DFT results

Within rev-vdW-DF2, NbN in Fm-3m is found to have a cell volume V of 85.82 Å³ and a number of formula units Z of 4.

LiOH in P4/nmm was studied in PET-OMAD-S+D3(BJ) (machine-learned potential), where its cell volume V equals 48.66 Å³, its number of formula units Z equals 2 and its volume per atom equals 8.110 Å³.

alpha-Mg3Bi2 in P-3m1 was studied in PET-OMAD-S (machine-learned potential), where its unit cell volume equals 137.8 Å³ and its number of formula units Z equals 1.

LaCuAgGe2 in I-4m2 was studied in PET-OMat-S (machine-learned potential), where its unit cell volume (Z = 2) equals 198.4 Å³ and its volume per atom equals 19.84 Å³.

Within r²SCANh, Ga15Mo8SbO48 in Fmm2 is found to have a volume of the conventional unit cell of 2966 Å³, a number of atoms in the cell of 288 and a volume per atom of 10.30 Å³.

Ni2RhPt2 in P4/m was studied in r2SCAN, where its volume of the unit cell equals 133.5 Å³, its number of formula units Z equals 2 and its volume per atom equals 13.35 Å³.

ordered Hf0.25Zr0.75O2 in I-42m was studied in HSE06, where its cell volume equals 266.3 Å³ and its number of atoms in the cell equals 24.

LiPtF6 in R-3 was studied in SevenNet-l3i5 (machine-learned potential), where its volume of the conventional unit cell (hexagonal axes, Z = 3) equals 314.0 Å³.